* Zn3BeTe4 (P6_3mc), hydrogen interstitial: the study of a defect in HSE06 (with r2SCAN+rVV10's lattice and size correction) depth of the defect donor level from the conduction band edge (HSE06 hybrid functional) 1.74 eV, HSE06 acceptor ionisation energy of the defect, measured from the top of the valence band 0.86 eV, HSE06 trap depth of the deepest defect level, relative to the nearest band edge 0.86 eV, HSE06 ΔE_form(H_i, q = +1) at the top of the valence band with the chemical potential taken from H2 gas 1.42 eV
* stannite-type CuZn2InSe4, n-type conduction: HSE06 + SOC thermopower at 900 K for a doping level of 1e+18 cm⁻³ -372 μV K⁻¹, thermopower at 900 K for a doping level of 1e+19 cm⁻³ -188 μV K⁻¹, thermopower at 900 K for a doping level of 1e+20 cm⁻³ -65 μV K⁻¹
* polar orthorhombic HfO2 (Pca2_1), yttrium–titanium defect pair (Y_Hf–Ti_Hf): HSE06 (remark: the host may rearrange around Ti_Hf–Y_Hf(+1)) binding energy E_b (energy cost of separating the pair) for (Ti_Hf–Y_Hf)⁺ from Ti_Hf⁺ + Y_Hf⁰ 0.38 eV
* TaNi2B2 (Cmc2_1): r2SCAN density of states at the Fermi level with spin-orbit coupling 0.48 per eV per atom, cohesive energy including spin-orbit coupling 6.34 eV atom⁻¹